crystal, space group, theory, result, observed
CsNdTe3Zn, Cmcm, r2SCAN+rVV10, S_vib(50 K) 61.2 J/(mol K); S_vib(100 K) 136.8 J/(mol K); S_vib(200 K) 231.0 J/(mol K); S_vib(298 K) 289.2 J/(mol K); S_vib(600 K) 392.4 J/(mol K); S_vib(1000 K) 468.6 J/(mol K), -
Fe3C, P6322, PBEsol+DMFT, electronic specific heat coefficient 46.20 mJ/(mol K²), Fe3C (Pnma): Sommerfeld coefficient = 6.24 mJ/(mol K²)
B8FeMn, P2/m, PBEsol+DMFT, electronic specific heat coefficient 15.56 mJ/(mol K²), -
Au2S4Sr, I41/a, r2SCAN meta-GGA, isochoric molar heat capacity at 50 K 50.4 J/(mol K); isochoric molar heat capacity at 100 K 97.3 J/(mol K); isochoric molar heat capacity at 200 K 143.5 J/(mol K); isochoric molar heat capacity at 298 K 158.9 J/(mol K); isochoric molar heat capacity at 600 K 170.1 J/(mol K); isochoric molar heat capacity at 1000 K 172.9 J/(mol K), -